First-principles data

r2SCAN predicts that TeSeO4 (Ima2) has a cell volume (Z = 4) of 377.8 Å³.
PBEsol predicts that Zr4In2BC (P-3m1) has a unit cell volume (Z = 1) of 148.3 Å³.